{"formula": "Y4CoSe2S", "sg": "P2/m", "xc": "r2SCAN", "absolute value of the nuclear quadrupole coupling constant of sulfur [MHz]": 2.40, "highest zero-field quadrupole resonance frequency of the S nuclei [MHz]": 1.38}